Calculated properties

[r2SCAN meta-GGA] tetragonal MgTi2Ga2 [P4/mbm, tetragonal]: reflectivity (450 nm) = 46 %, reflectivity (550 nm) = 52 %, reflectivity (633 nm) = 52 %, reflectivity (650 nm) = 54 %
[HSE06 hybrid DFT] tetragonal YOF [P4/nmm, tetragonal]: ε_inf = 3.06, refractive index = 1.75, optical anisotropy Δn = 0.109, sub-bandgap reflectance = 0.074, electronic contribution to the polarizability = 3.89 Å³ per formula unit; vs lab value: refractive index 1.682 (tetragonal, at 589 nm, least principal value)
[DFT (PBEsol)] monoclinic Ba4SbTe2I [P2, monoclinic] (remark: doubtful: it relaxed to a cell whose proportions differ from the given one's by over 8%): V/N = 42 Å³ per atom
[r²SCAN+U shifted to the HSE06 gap] orthorhombic Rb3WF8 [Cmc21, orthorhombic]: index of refraction along a at a wavelength of 589 nm = 1.54, refractive index along the b axis at 589 nm = 1.55, refractive index n in the crystallographic c direction at λ = 589 nm = 1.56
[r2SCAN meta-GGA] Nb4Ni2C [Fd-3m]: magnetic moment per atom = 0.0 μB/atom
[DFT (PBEsol)] TiNbN [P4/nmm]: V/N = 12 Å³ per atom
[r2SCAN meta-GGA] (10-11)-oriented rhombohedral Zr2TaFe8Al surface [R3m, rhombohedral] (remark: on the Fe3Al side of (10−11), N next to Fe and Zr, H to Al, Fe and Zr): r2SCAN energy of NH3 fragments coadsorbed on neighboring sites = -1.79 eV
[r2SCAN meta-GGA] orthorhombic CdTiO3 [Pnma, orthorhombic]: B0 = 211 GPa; vs lab value: bulk modulus 212 GPa (perovskite, isotropic aggregate)